Simulation summary

1. A15 V$_{3}$Au: PET-MAD-S 1.6 (machine-learned potential) volume of the unit cell (8 atoms) 113.7 Å³
2. W$_{3}$Ti$_{2}$ (No. 139): SevenNet-0 (machine-learned potential) volume of the unit cell (10 atoms) 160.4 Å³
3. Sc$_{3}$Hf$_{4}$TaN$_{8}$ (No. 166): r²SCAN volume of the unit cell (hexagonal axes) 543.4 Å³, number of formula units Z 3
4. Sn$_{6}$SiGe$_{3}$ (No. 44): PET-OMAD-S (machine-learned potential) volume of the unit cell 581.2 Å³, number of atoms in the cell 20
5. indium selenide chloride (No. 156): HSE06+D3 volume of the unit cell 81.47 Å³, number of formula units Z 1
6. Ti6IrGe (F4132): r²SCAN volume of the unit cell (Z = 8) 1012 Å³
7. Ag$_{2}$CdSiSe$_{4}$ (No. 31): r²SCAN volume of the unit cell 410.6 Å³, number of atoms in the cell 16
8. KCdSbCl6 (P312): HSE06 volume of the unit cell (Z = 1) 286.5 Å³, volume per atom 31.83 Å³
9. Al4AsN3 (P-43m): GGA-PBEsol volume of the unit cell 104.2 Å³, number of atoms in the cell 8
10. CsNb$_{4}$O$_{10}$ (No. 14): r²SCAN volume of the unit cell (60 atoms) 1065 Å³, volume per atom 17.75 Å³
11. Li$_{3}$MgCuSn$_{2}$ (No. 160): r²SCAN volume of the unit cell (hexagonal axes, 21 atoms) 381.4 Å³
12. EuAu$_{3}$Si (No. 129): PBE+U volume of the unit cell (10 atoms) 217.3 Å³
13. HfSnPtSe6 (Cm): r2SCAN+D3(BJ) volume of the unit cell 438.4 Å³, number of atoms in the cell 18
14. FrCsPtH$_{2}$ (No. 123): PET-MAD-S 1.6+D3(BJ) (machine-learned potential) volume of the unit cell (10 atoms) 264.8 Å³
15. NbInO$_{2}$ (No. 166): GGA-PBEsol volume of the unit cell (hexagonal axes, Z = 3) 168.9 Å³
16. Sc$_{8}$NiGa$_{2}$ (No. 12): r²SCAN volume of the unit cell (22 atoms) 461.6 Å³, volume per atom 20.98 Å³
17. Ba$_{16}$Co$_{15}$SbO$_{48}$ (No. 2): r2SCAN+U volume of the unit cell 1080 Å³, number of atoms in the cell 80, volume per atom 13.50 Å³
18. UWB$_{4}$ (No. 65): PET-OMat-S (machine-learned potential) volume of the unit cell 251.5 Å³, number of formula units Z 4
19. C$_{7}$P$_{2}$O$_{3}$ (No. 143): r2SCAN+rVV10 volume of the unit cell (Z = 2) 342.5 Å³
20. Nb$_{7}$Ir$_{6}$ (No. 166): r²SCAN volume of the unit cell (hexagonal axes) 642.3 Å³, number of formula units Z 3
21. CdHg4S5 (I-4m2): LDA volume of the unit cell 494.2 Å³, number of formula units Z 2
22. BaAu$_{2}$ (No. 191): GGA-PBE volume of the unit cell 87.36 Å³, number of formula units Z 1, volume per atom 29.12 Å³
23. Zr4Fe2As3 (Amm2): PET-OMat-S (machine-learned potential) volume of the unit cell 311.1 Å³, number of atoms in the cell 18
24. FeSn$_{8}$ (No. 189): SG4 volume of the unit cell (Z = 1) 215.9 Å³
25. Ca$_{2}$Cu$_{2}$SbAs (No. 74): LDA volume of the unit cell (24 atoms) 476.7 Å³
26. WNi2 (P6/mmm): AM05 volume of the unit cell (Z = 1) 35.71 Å³, volume per atom 11.90 Å³
27. PtAu (No. 123): EAM (force field) volume of the unit cell (6 atoms) 101.2 Å³, volume per atom 16.87 Å³
28. Li$_{2}$ZnSiS$_{2}$Te$_{2}$ (No. 5): PET-OMat-S (machine-learned potential) volume of the unit cell 381.2 Å³, number of formula units Z 2
29. Na$_{6}$MgSn$_{2}$ (No. 12): GGA-PBEsol volume of the unit cell 525.3 Å³, number of formula units Z 2
30. Nb3Fe2Co4Al3 (P-3m1): GGA-PBEsol volume of the unit cell (Z = 1) 152.5 Å³
31. DyMgNi$_{4}$H$_{6}$ (No. 216): r²SCAN volume of the unit cell 411.8 Å³, number of formula units Z 4
32. MgBeZn2Se4 (I-42m): rMS-RPBEl volume of the unit cell (Z = 2) 362.7 Å³